Within r²SCAN, GaCuMg in #62 is found to have a Cu 3d partial density of states at the Fermi level per eV per Cu atom of 0.080, a Ga 4s partial density of states at the Fermi level per eV per Ga atom of 0.053 and a Ga 4p partial density of states at the Fermi level per eV per Ga atom of 0.48.

Within r²SCAN, InCuMgY in #216 is found to have an Y 4d partial density of states at the Fermi level per eV per Y atom of 0.57, a Cu 3d partial density of states at the Fermi level per eV per Cu atom of 0.067, an In 5s partial density of states at the Fermi level per eV per In atom of 0.011 and an In 5p partial density of states at the Fermi level per eV per In atom of 0.34.